{"formula": "triclinic C14H18Cl2CrN2", "sg": "#2", "xc": "r2SCAN+rVV10", "site moments (N) [μB]": -0.03, "site moments (Cr) [μB]": 3.10}
{"formula": "monoclinic Cr1 Mg2 N4 Ti1", "sg": "#10", "xc": "r2SCAN", "site moments (Cr) [μB]": 1.95, "site moments (Ti) [μB]": 0.07}
{"formula": "Gd10Si8O3", "sg": "P6/mmm", "xc": "r2SCAN", "site moments (O) [μB]": -0.05}
{"formula": "cubic As1 Ga1 V6", "sg": "#200", "xc": "r2SCAN", "site moments (V) [μB]": 0.14}
{"formula": "tetragonal Ag3 Au4 Mn1", "sg": "#139", "xc": "r2SCAN", "site moments (Mn) [μB]": 4.33}
{"formula": "orthorhombic Co5 Pt6 Rh1", "sg": "#71", "xc": "r2SCAN", "site moments (Rh) [μB]": 0.90}
{"formula": "trigonal Eu1 Li2 O4 Si1", "sg": "#152", "xc": "r2SCAN", "site moments (Eu) [μB]": 6.77}
{"formula": "orthorhombic Co1 Pd1 Pt1", "sg": "#63", "xc": "r2SCAN", "site moments (Co) [μB]": 2.25, "site moments (Pd) [μB]": 0.27, "site moments (Pt) [μB]": 0.44}